## cubic Laves phase TmPt₂
r2SCAN+D3 results
cell volume V: 430.3 Å³
number of atoms in the cell: 24
volume per atom: 17.93 Å³

## YNb₃O₆ (space group R3̄, No. 148)
DFT-r2SCAN results
unit-cell volume (hexagonal axes): 879.6 Å³
number of formula units Z: 6

## In₆N₅As (space group P31m, No. 157)
SevenNet-0+D3(BJ) (machine-learned potential) results
conventional cell volume: 208.7 Å³
number of formula units Z: 1

## spinel MgV₂O₄ (space group Fd3̄m, No. 227)
r2SCAN+rVV10 results
cell volume: 583.0 Å³
number of atoms in the cell: 56

## CaInF6 (space group Fm-3m)
DFT-PBEsol results
cell volume V: 639.5 Å³
number of atoms in the cell: 32

## MnPt₂Al (space group P4/mmm, No. 123)
PET-OMat-S (machine-learned potential) results
remark: not the ground state
unit-cell volume (Z = 1): 59.23 Å³

## ZrTaSi (space group I4/mmm, No. 139)
DFT-r2SCAN results
unit cell volume: 217.7 Å³
number of formula units Z: 4

## AcCuOTe (space group P4/nmm)
SevenNet-0 (machine-learned potential) results
cell volume V (8 atoms): 174.3 Å³